{"compound": "Mg2Ni3O8", "space_group": "C2/m, No. 12", "method": "r2SCAN+U", "NN Ni–O separation [Å]": 1.83, "NN Mg–O separation [Å]": 2.02}
{"compound": "non-crystalline Ge0.3Te0.34Se0.36", "method": "DFT-r2SCAN", "remark": "a learned potential made the glass", "static dielectric constant ε_0": 15.135}
{"compound": "SnPb3F4Br4", "space_group": "Cm", "system": "+0.8% uniaxial strain along [010]", "method": "GW (G0W0 from r2SCAN)", "calculated VBM–CBM gap [eV]": 3.74}
{"compound": "Lu6O3N2", "space_group": "C2/m, No. 12", "method": "DFT-HSE06", "V/N [A^3/atom]": 14.4}
{"compound": "non-crystalline Hf–O (33.3 at.% Hf and 66.7 at.% O)", "system": "N-for-O substitution, ⟨…⟩ over sites", "method": "DFT-HSE06", "remark": "this method missed its lab check; a learned potential made the glass", "E_t − E_V, vertical transition 0 → +1 [eV]": 0.06, "vertical CTL (0 → +1) depth from the CBM [eV]": 5.62, "E_t − E_V, vertical transition 0 → -1 [eV]": 3.23, "vertical CTL (0 → -1) depth from the CBM [eV]": 2.39, "E_t − E_V, vertical transition -1 → 0 [eV]": 0.65, "vertical CTL (-1 → 0) depth from the CBM [eV]": 4.97}
{"compound": "CGe13Si2", "space_group": "P3m1, No. 156", "system": "(0001) in-plane biaxial strain of +1%", "method": "DFT-r2SCAN", "electronic density of states near the Fermi level (within about 0.4 eV) [states/eV per atom]": 0.059, "energy difference ΔE with respect to the unstrained lattice [meV per atom]": 2.359, "average in-plane stress (σ_xx + σ_yy)/2 (tensile > 0) [GPa]": 1.883}
{"compound": "ZrCoBi", "space_group": "F-43m", "system": "temperature: 900, bands: hse06, carriers: holes, doping: 19", "method": "AMSET without the carriers' screening of phonons (r2SCAN's bands fitted to HSE06's, with spin-orbit coupling)", "thermoelectric power from AMSET for 10¹⁹ holes/cm³ at 900 K [uV/K]": 535, "AMSET power factor S²σ at optimal hole doping at 900 K [μW/(cm K²)]": 58.1, "maximum p-type power factor along the best axis at 900 K from AMSET [μW/(cm K²)]": 58.1, "AMSET peak σS² along the most favorable axis divided by σS² along the least favorable axis at equal p-type doping and 900 K": 1.0, "dimensionless figure of merit at 900 K, optimized over hole concentration, for an assumed phonon thermal conductivity": 1.75}
{"compound": "V6PdSn", "space_group": "Pm-3, No. 200", "system": "Mössbauer hyperfine parameters of 119Sn", "method": "DFT-r2SCAN", "isomeric shift of Sn referred to CaSnO3 or SnO2 [mm/s]": 1.50, "quadrupolar splitting for Sn [mm/s]": -0.12, "tin electric field gradient (V_zz) [×10²¹ V/m²]": 1.49, "(V_xx − V_yy)/V_zz at the Sn site": 0.00}
{"compound": "Sm3GaC", "space_group": "Pm-3m, No. 221", "method": "DFT-r2SCAN", "mean Bader charge on samarium atoms [e]": 1.39, "mean Bader charge on gallium atoms [e]": -2.07, "mean Bader charge on carbon atoms [e]": -2.09}
{"compound": "Im-3m W(110) on P4/nbm BaAl2Te4(100)", "method": "r2SCAN+rVV10 with HSE06 band edges", "remark": "this method failed a lab check: a barrier's change between two metals on one substrate", "φ_Bn [eV]": 1.56, "φ_Bp [eV]": 0.450}
{"compound": "M'-type lutetium tantalate", "system": "Ti-for-Ta substitution", "method": "r2SCAN with HSE06 band edges", "zero-phonon line (ZPL) for electron capture at q = 0 [eV]": 4.58, "relaxation energy E_rel (electron capture, initial charge 0) [eV]": 1.17, "⟨ħω⟩ (e⁻ capture, initial q = 0) [meV]": 54, "lower-bound Huang-Rhys factor for capture of an electron by the defect with charge 0": 21.5, "classical barrier height E_b for radiationless electron capture at defect charge 0 [eV]": 2.50, "PL peak position for radiative electron capture by the 0 charge state [eV]": 3.41}
{"compound": "Y3Mg3Ag2Al", "space_group": "P-62m, No. 189", "method": "DFT-r2SCAN", "R(450 nm) [%]": 60, "R(550 nm) [%]": 63, "R(633 nm) [%]": 64, "R(650 nm) [%]": 64}
{"compound": "Ti4VRh3", "space_group": "I4/mmm", "system": "(001) surface, ending in 2 Ti over VRh and, on the other side, ending in 2 Rh over 2 Ti", "method": "DFT-r2SCAN", "average surface energy [J m⁻²]": 2.47, "azimuthally averaged mean surface stress (tensile > 0) [N/m]": 0.7}
{"compound": "tellurium (Te)", "space_group": "R-3, No. 148", "system": "hole transport", "method": "HSE06+SOC", "Seebeck coefficient α for a doping density of 1e+18/cm³ at 900 K [uV/K]": 167, "Seebeck coefficient α for a doping density of 1e+19/cm³ at 900 K [uV/K]": 476, "Seebeck coefficient α for a doping density of 1e+20/cm³ at 900 K [uV/K]": 331, "Seebeck coefficient α for a doping density of 1e+21/cm³ at 900 K [uV/K]": 146}
{"compound": "Pmmn TaNi3(001) on R-3m MgCN2(01-12)", "method": "r2SCAN+rVV10 with HSE06 band edges", "remark": "this method failed a lab check: a barrier's change between two metals on one substrate", "φ_Bn [eV]": 2.66, "φ_Bp [eV]": 2.37}
{"compound": "YZrB4", "space_group": "P6/mmm, No. 191", "system": "periodic 1/1 multilayer", "method": "MACE-MPA-0 (machine-learned potential)", "enthalpy of formation [eV/atom]": -0.81}
{"compound": "Co3Al", "space_group": "Fm-3m, No. 225", "method": "DFT-r2SCAN", "unscreened Drude plasma energy [eV]": 6.97, "lowest-energy plasmon [eV]": 17.51, "−Re(ε)/Im(ε) at a wavelength of 633 nm": 1.3, "solar-weighted absorptance of an optically thick sample [%]": 32, "T_lum (film thickness 10 nm) [%]": 34, "mean ε2 over 800–2500 nm (interband only, no Drude term)": 20}
{"compound": "K2SrCr2O8", "space_group": "R-3m, No. 166", "system": "negative charge carriers (e⁻)", "method": "HSE06+SOC", "maximum S²σ/τ at 300 K [×10¹⁰ W/(m K² s)]": 14, "maximum S²σ/τ at 600 K [×10¹⁰ W/(m K² s)]": 17, "maximum S²σ/τ at 900 K [×10¹⁰ W/(m K² s)]": 16}
{"compound": "CaMgSe2", "space_group": "R-3m, No. 166", "system": "Mg vacancy", "method": "r2SCAN with HSE06 band edges", "unpaired-spin count for q = -1": 1, "unpaired-spin count for q = -2": 0.00}
{"compound": "GdOs2Si2", "space_group": "I4/mmm, No. 139", "method": "DFT-r2SCAN", "ρλ along the worst axis [×10⁻¹⁶ Ω m²]": 14.7, "current spin polarization [%]": 17}
{"compound": "Mg4Au5Bi", "space_group": "P4/mmm, No. 123", "method": "DFT-r2SCAN", "Au 5d PDOS at E_F (states/eV/Au atom)": 0.046, "Bi 6s PDOS at E_F (states/eV/Bi atom)": 0.031, "Bi 6p PDOS at E_F (states/eV/Bi atom)": 0.43}
{"compound": "arsenopyrite-type rhodium diantimonide", "system": "Te-for-Sb substitution, Wyck. 4e, frac. coords [0.35, 0.64, 0.13]", "method": "r2SCAN with HSE06 band edges", "transition level ε(+/0) measured from the VBM [eV]": 0.11, "transition level ε(+/0) measured down from the CBM [eV]": 0.01}
{"compound": "Hg2SnGeAs4", "space_group": "I-4, No. 82", "method": "r2SCAN+rVV10", "Im ε_inter at ħω = 3 eV": 14, "Im ε_inter at ħω = 5 eV": 10}
{"compound": "LiTlBa2Mg4Cr2O8(PO4)4", "space_group": "R3", "method": "G0W0 from r2SCAN", "bandgap calculated with G0W0 [eV]": 5.17}
{"compound": "B2 YMg", "space_group": "Pm-3m, No. 221", "method": "DFT-r2SCAN", "K_0 [GPa]": 44, "experiment": "bulk modulus = 42 GPa (Voigt average from measured stiffnesses)"}
{"compound": "Ag16Al8ReB7Se32", "space_group": "P-4, No. 81", "method": "HSEsol", "enthalpy of formation [eV/atom]": -0.41}
{"compound": "CaMgTl2Cl6", "space_group": "R-3, No. 148", "method": "GAM", "calculated VBM–CBM gap [eV]": 4.39}
{"compound": "Sr2CaAl2P4", "space_group": "C2/m", "system": "at 600 K", "method": "DFT-r2SCAN", "median mean free path of heat-carrying phonons [nm]": 8.5, "median group velocity of heat-carrying phonons [km/s]": 2.8, "thermal-conductivity-weighted median phonon lifetime [ps]": 3.2}
{"compound": "non-crystalline Ta0.61Ge0.39O2.3", "method": "r2SCAN+rVV10", "remark": "a learned potential made the glass; this method failed its lab check; its conductivities tend to be low", "k_AF (T = 100 K) [W m⁻¹ K⁻¹]": 0.333, "k_AF (T = 150 K) [W m⁻¹ K⁻¹]": 0.436, "k_AF (T = 200 K) [W m⁻¹ K⁻¹]": 0.507, "k_AF (T = 250 K) [W m⁻¹ K⁻¹]": 0.559, "k_AF (T = 400 K) [W m⁻¹ K⁻¹]": 0.651, "k_AF (T = 500 K) [W m⁻¹ K⁻¹]": 0.683}
{"compound": "NiGaBO4", "space_group": "Cmcm, No. 63", "method": "r2SCAN+U", "band-gap shift per unit pressure [meV/GPa]": 10.5, "calculated V(dE_g/dV) [eV]": -2.06, "calculated logarithmic volume derivative of the minimum direct bandgap [eV]": -1.84, "slope of ln(magnetic moment) vs. ln(volume)": 0.00, "B [GPa]": 196}
{"compound": "NaSc2BiO6", "space_group": "R3, No. 146", "system": "at 8 gigapascals", "method": "DD-r2SCANH", "calculated VBM–CBM gap [eV]": 4.28}
{"compound": "HfZnGa", "space_group": "P-6m2", "method": "DFT-r2SCAN", "calculated VBM–CBM gap [eV]": 0.00}